DFT results

| formula | space group | theory | result |
|---|---|---|---|
| cubic Nb6TcBi | Pm-3, cubic | r2SCAN | unit cell volume (8 atoms) 145.7 Å³; volume per atom 18.21 Å³ |
| cubic Li2MoS4 | Fd-3m, cubic | r2SCAN | unit cell volume (56 atoms) 1128 Å³ |